Computed values

Formula	Symmetry	Functional	Result
Hf2Mo3N4	P-3m1	r2SCAN-L	conventional cell volume 104.6 Å³; number of formula units Z 1
rhombohedral SbS2H	No. 160	rVV10	volume of the conventional unit cell (hexagonal axes) 205.7 Å³; number of atoms in the cell 12; volume per atom 17.14 Å³